PET-OMat-S (machine-learned potential) predicts that Cd5S3Se2 (Cm) has a cell volume V of 551.6 Å³ and a number of atoms in the cell of 20.

DFT-PBE predicts that alpha-quartz SiO2 (P3221) has a cell volume V (9 atoms) of 120.6 Å³ and a volume per atom of 13.40 Å³.

MACE-MPA-0 (machine-learned potential) predicts that cubic BaZrO3 (Pm-3m) has a cell volume V of 77.12 Å³ and a number of formula units Z of 1.

DFT-PBEsol gives Li7SbO6 (R3) a cell volume V (hexagonal axes) of 388.9 Å³ and a number of atoms in the cell of 42.

DFT (r2SCAN) gives WMoCr (I4mm) a cell volume V (Z = 2) of 86.58 Å³.

DFT-PBEsol gives As1 Au1 Zn1 (P63mc) a cell volume V of 120.3 Å³, a number of atoms in the cell of 6 and a volume per atom of 20.05 Å³.

DFT (r2SCAN) predicts that Ga4 P1 Sb3 (R3m) has a cell volume V (hexagonal axes) of 639.3 Å³ and a number of formula units Z of 3.

DFT-PBEsol predicts that C1 N1 Y1 (C2/m) has a cell volume V (Z = 4) of 164.9 Å³.